Computed values

[optB86b-vdW] Ag2TeS [Cmc21], (110) surface, 4.1 Å film: surface EA = 3.94 eV
[EAM (force field)] monoclinic PtTa5 [C2/m], -0.75% biaxial strain in the (100) plane: lowest Γ-point phonon frequency excluding acoustic modes (imaginary reported as negative) = 68.27 cm-1
[r²SCAN] tetragonal Fe2ZrSi2 (001) [I4/mmm], top layer half a layer of Zr, then Si: out-of-plane displacement of outer zirconium atoms (positive away from the slab centre) = -0.45 Å
[r2SCAN+rVV10] BaRhAgSb2 [P4/nmm]: 450 nm reflectance = 32 %, 550 nm reflectance = 30 %, 633 nm reflectance = 42 %, 650 nm reflectance = 43 %
[r²SCAN] rhombohedral RaCa6O17P4 [R-3m]: in-plane (ab) hole effective mass = 9.8 mₑ
[r²SCAN] monoclinic W2TiCs2TeO12 (121) [C2/m] (remark: perhaps lowered by a distortion): surface energy γ = 0.80 J/m²
[HSE06+SOC] Li2BaMg2Si2 [R-3m]: σ_a/τ (undoped, 300 K) = 2.1 ×10¹⁸ per Ω m s, σ_a/τ (undoped, 600 K) = 6.3 ×10¹⁸ per Ω m s, σ_a/τ (undoped, 900 K) = 12 ×10¹⁸ per Ω m s, σ_c/τ (undoped, 300 K) = 2.1 ×10¹⁸ per Ω m s, σ_c/τ (undoped, 600 K) = 6.1 ×10¹⁸ per Ω m s, σ_c/τ (undoped, 900 K) = 11 ×10¹⁸ per Ω m s
[r²SCAN] CdTm2S4 thiospinel: electron effective mass = 0.27 mₑ
[r2SCAN+rVV10] Sr2ZnSbAs [P21/m]: modulus of rigidity = 18.4 GPa, Young modulus = 47.1 GPa, Poisson's ratio σ = 0.28, density = 4.74 g/cm3, bulk modulus −V(∂P/∂V) = 34.4 GPa, universal anisotropy factor A_U = 2.0
[GGA-PBEsol] rhombohedral ZnK4Sb2 (11-20) [R-3m], 8.9 Å film: surface EA = 2.62 eV
[r2SCAN+rVV10 shifted to the HSE06 gap] monoclinic YLiI4 [P2/m]: absorption threshold for vertical transitions at α = 1 μm⁻¹ = 4.01 eV, calculated offset of the absorption onset above the band gap = 0.99 eV, absorption threshold for vertical transitions at α = 10 μm⁻¹ = 4.23 eV, direct-transition absorption coefficient α(589 nm) = 0.00 per μm, ideal solar cell efficiency for a 0.5 μm thick absorber with direct absorption only = 1.4 %
[r²SCAN] tetragonal Ag2La2O2TeSe [P4mm]: NLO coefficient d_powder = 4.91 pm/V, maximum SHG coefficient d for parallel pump and harmonic polarizations = 5.58 pm/V, Miller coefficient = 0.021 pm/V